First-principles data

Ba2RhPtZn6 intermetallic (Fm-3m, No. 225) by DFT-r2SCAN => plasma frequency 3.38 eV, rms Fermi velocity 6.86 ×10⁵ m/s, resistivity times mean free path 31.7 ×10⁻¹⁶ Ω m²
tantalum vanadium iridium silicide TaVIr2Si2 (Pm, No. 6), 193Ir Mössbauer spectroscopy by DFT-r2SCAN => mean isomer shift against Ir metal 1.70 mm/s